Simulation summary

| formula | symmetry | functional | result |
|---|---|---|---|
| MgNiP | P-6m2 | DFT-PBEsol | unit cell volume 43.74 Å³; number of atoms in the cell 3 |
| VMnIrNi | Pmmm | DFT (LDA) | volume of the conventional unit cell 46.44 Å³; number of formula units Z 1 |
| TaLiCs2S4 | C2, monoclinic | DFT-r2SCAN | unit-cell volume 524.2 Å³; number of formula units Z 2 |
| Al2In2AsSb3 | P3m1, trigonal | optB88-vdW | unit cell volume (8 atoms) 254.4 Å³ |